* AuNi$_2$Sn in P4/mmm, No. 123: PBEsol+DMFT linear specific heat coefficient γ 6.044 mJ/(mol K²)
* Ta$_2$Mo$_3$C$_2$N$_3$ in P3m1, No. 156: PBEsol+DMFT linear specific heat coefficient γ 5.13 mJ/(mol K²)
* CaFePN in P4/nmm, No. 129: PBEsol+DMFT linear specific heat coefficient γ 1.532 mJ/(mol K²)
* Mn4SnC2As in P-6m2, on the lattice of Mn4GeC2As: PBEsol+DMFT linear specific heat coefficient γ 61.568 mJ/(mol K²)
* Y2CoNi4Si3 in P-4m2, +2% uniaxial strain along [100]: PBEsol+DMFT linear specific heat coefficient γ 60.19 mJ/(mol K²)
* Hf$_3$Ir$_3$Co$_3$Al$_2$In in Imm2, No. 44: PBEsol+DMFT linear specific heat coefficient γ 64.81 mJ/(mol K²)
* RuCoCuAl in P4mm, No. 99: PBEsol+DMFT linear specific heat coefficient γ 19.028 mJ/(mol K²)
* ZrFe$_4$SiGe in Cmmm, No. 65: PBEsol+DMFT linear specific heat coefficient γ 44.534 mJ/(mol K²)
* LuRh$_2$Ni in P4/mmm, No. 123: PBEsol+DMFT linear specific heat coefficient γ 14.652 mJ/(mol K²)
* NbGeAs(100) slab in P4/nmm, No. 129, 8.9-Å-thick slab: PBEsol+DMFT linear specific heat coefficient γ 3.645 mJ/(mol K²)
* Ti$_4$InN$_2$S in P$\bar{6}$m2, No. 187: PBEsol+DMFT linear specific heat coefficient γ 11.752 mJ/(mol K²)
* Mn$_3$Fe$_3$Co$_2$Ni$_2$ in P4mm, No. 99: PBEsol+DMFT linear specific heat coefficient γ 120.9 mJ/(mol K²)
* ZrIrRhIn in I$\bar{4}$m2, No. 119: PBEsol+DMFT linear specific heat coefficient γ 2.604 mJ/(mol K²)
* Sc$_2$Ti$_2$BiSb in I4mm, No. 107: PBEsol+DMFT linear specific heat coefficient γ 19.566 mJ/(mol K²)
* 2H-niobium disulfide (NbS2) in P6$_3$/mmc, No. 194, ε$_{biax}$ = +0.75% in the (0001) plane: PBEsol+DMFT linear specific heat coefficient γ 8.169 mJ/(mol K²) [measured: unstrained NbS2 (2H, P63/mmc): Sommerfeld coefficient = 18 mJ/(mol K²) (approximate value)]
* Ni4Au in C2/m: PBEsol+DMFT linear specific heat coefficient γ 117.80 mJ/(mol K²)